Calculated properties

| crystal | symmetry | method | electron mass (along a) [m_e] |
|---|---|---|---|
| F5InNb | #74 | r2SCAN meta-GGA | 2.0 |